formula & space group & case & theory & remark & result \\
\hline
monoclinic AsPd$_{6}$Sr$_{2}$Zn & #12 & - & DFT-r2SCAN & - & resistivity × MFP, worst axis 58.3 ×10⁻¹⁶ Ω m² \\
monoclinic B$_{2}$Ba$_{2}$O$_{6}$Zn & #12 & - & DFT-r2SCAN & - & energy separation ΔE to the next valence band 0.10 eV \\
L12 Al$_{3}$Er & - & - & DFT-r2SCAN & metallic, and in good metals electrons carry most of the heat & B/G 1.18; speed of longitudinal sound waves 5.76 km/s; shear wave velocity 3.63 km/s; mean sound velocity v$_{m}$ 4.00 km/s; Θ$_{D}$ 449 K; minimal lattice thermal conductivity (k$_{min}$) 1.0 W m⁻¹ K⁻¹ \\
tetragonal RuSn$_{2}$ & #140 & - & DFT-r2SCAN & - & Fermi velocity v$_{F}$ (rms) 0.66 ×10⁶ m/s; logarithmic average phonon frequency ω$_{log}$ 11 meV; λ-weighted rms phonon frequency √⟨ω²⟩ 13 meV; electron-phonon coupling constant λ times mean square phonon energy 87 meV²; median phonon energy weighted by α²F(ω)/ω 11 meV; maximum phonon energy 28 meV \\
orthorhombic C$_{3}$Hf$_{2}$Ti & #62 & - & DFT-r2SCAN & - & Hf 5d projected DOS at the Fermi level (states/eV per Hf atom) 0.073; Ti 3d projected DOS at the Fermi level (states/eV per Ti atom) 0.13; C 2p projected DOS at the Fermi level (states/eV per C atom) 0.14 \\
Na$_4$U$_3$RuN$_8$ & R-3m & - & DFT-r2SCAN & - & shortest U–N bond length 2.18 Å; shortest Ru–N bond length 2.28 Å; shortest Na–N bond length 2.55 Å \\
tetragonal Cu$_{4}$P & #121 & - & DFT-r2SCAN & - & Cu 3d projected DOS at the Fermi level (states/eV per Cu atom) 0.050; P 3p projected DOS at the Fermi level (states/eV per P atom) 0.13 \\
orthorhombic Ba$_{2}$BiInSe$_{5}$ & #36 & substitutional Mg on the In site (MgIn), under the most favorable growth conditions for the defect & r2SCAN+rVV10 with HSE06 band edges & further charges may be stable & defect formation energy of the +1 charge state for E$_{F}$ at the valence band edge 0.39 eV; defect formation energy of the -1 charge state for E$_{F}$ at the valence band edge 0.88 eV \\
monoclinic K$_{6}$O$_{7}$Si$_{2}$ & #14 & substitutional B on the Si site (BSi) & r2SCAN with HSE06 band edges & - & ZPL (e⁻ capture at q = 0) 2.71 eV; reorganisation energy λ for electron capture by a centre of charge 0 1.64 eV; average phonon energy ⟨ħω⟩ for electron trapping at a defect of charge 0 60 meV; lower bound on the HR factor for electron capture at charge 0 27.3 \\
defect chalcopyrite Al$_{2}$Te$_{4}$Zn & - & - & r2SCAN+rVV10 shifted to the HSE06 gap & - & RI (long-wavelength limit) 2.72; ε$_{inf}$ 7.37; optical constant n at 589 nm 2.97; long-wavelength refractive-index anisotropy 0.003; Δn(589 nm) 0.014; photon energy hν at the 1 per micron onset of direct absorption 2.63 eV \\
rhombohedral Ag$_{4}$MgO$_{6}$ & #166 & - & DFT-r2SCAN & - & magnitude of the O quadrupole coupling constant 7.51 MHz; O NQR frequency ν$_{NQR}$ (highest line) 2.13 MHz \\
tetragonal Hf$_{3}$Pd$_{2}$Ta & #99 & - & DFT-HSE06 & - & computed energy band gap 0.00 eV \\
monoclinic AlMg$_{2}$Sn & #11 & - & DFT-r2SCAN & - & DOS at the Fermi level (SOC included) 0.23 per eV per atom \\
orthorhombic Bi$_{2}$O$_{8}$WY & #65 & - & DFT-r2SCAN & - & real part of the relative permittivity at 633 nm 7.5; dielectric loss factor ε″ at 633 nm wavelength 1.5 \\
Ca5Au4 & P21/c & (001) surface & r2SCAN+rVV10 & - & specific surface energy 0.84 J/m^2 \\
monoclinic AgHfKS$_{3}$ & #11 & - & DFT-r2SCAN & - & shear modulus μ 18.0 GPa; Young modulus 46.4 GPa; lateral contraction ratio ν 0.29; mass per unit volume 4.97 g cm⁻³; inverse volume compressibility 32.0 GPa; universal anisotropy index (5G_V/G$_{R}$ + K$_{V}$/K$_{R}$ − 6) 4.3 \\
monoclinic Ag$_{2}$AlAu & #12 & - & DFT-r2SCAN & - & shortest Ag–Al bond length 2.72 Å; shortest Au–Al bond length 2.77 Å \\
hexagonal Al$_{3}$Ni$_{2}$Ti$_{3}$ & #189 & - & DFT-r2SCAN & - & shortest Ti–Ni bond length 2.52 Å; shortest Ni–Al bond length 2.63 Å \\
orthorhombic Ir$_{3}$Rh$_{3}$Zr$_{2}$ & #47 & - & DFT-r2SCAN & - & bare intraband plasma frequency ħω_p 5.97 eV; smallest principal Drude plasma energy ħω_p 5.41 eV; lowest plasmon energy ħω_pl 12.59 eV; plasmonic quality factor −ε$_{1}$/ε$_{2}$ at 633 nm 0.09; percentage of solar radiation absorbed by an opaque slab 37 %; T$_{lum}$ (film thickness 10 nm) 23 % \\
rhombohedral K$_{4}$ScTe$_{8}$Ti$_{3}$ & #166 & - & DFT-r2SCAN & the magnetic order is undecided & magnetic moment 0.19 Bohr magnetons per atom \\
Mg4VPt5 & P4/mmm & - & DFT-r2SCAN & - & DOS at the Fermi level (SOC included) 0.34 per eV per atom; cohesive energy per atom with spin-orbit coupling (SOC) 4.52 eV atom⁻¹ \\
tetragonal La$_{2}$MgNZn & #123 & - & DFT-PBEsol & - & C$_{33}$ 109.0 GPa; C$_{44}$ 48.01 GPa; maximum phonon frequency at Γ (simulation cell) 530.5 1/cm; Poisson's ratio (Voigt–Reuss–Hill average) 0.251; aggregate compressional wave velocity V$_{P}$ 4.721 km/s; polycrystalline transverse sound velocity 2.723 km/s \\
LiNbO3-type GeO$_{3}$Zn & - & substitutional Cl on the O site (ClO), under the most favorable growth conditions for the defect & r2SCAN with HSE06 band edges & further charges may be stable & defect formation energy of the 0 charge state for E$_{F}$ at the valence band edge 3.99 eV \\
orthorhombic Ba$_{2}$OSnSr & #74 & hole carriers & r2SCAN + spin-orbit coupling & The undoped crystal's own electrons and holes change the coefficient by 10 μV/K or more up to 10¹⁹ per cm³ at 300 K, up to 10²⁰ at 600 K and up to 10²⁰ at 900 K, and the second set's often at heavier doping and lower temperature too. Those values, of which some even have their sign reversed, hang on the overlap, and on giving electrons and holes the same relaxation time. r2SCAN can close a real gap. HSE06 gives these bands no gap & Seebeck coefficient S at T = 900 K and doping concentration 1e+18 cm⁻³ 12 uV/K; Seebeck coefficient S at T = 900 K and doping concentration 1e+19 cm⁻³ 24 uV/K; Seebeck coefficient S at T = 900 K and doping concentration 1e+20 cm⁻³ 97 uV/K; Seebeck coefficient S at T = 900 K and doping concentration 1e+21 cm⁻³ 82 uV/K \\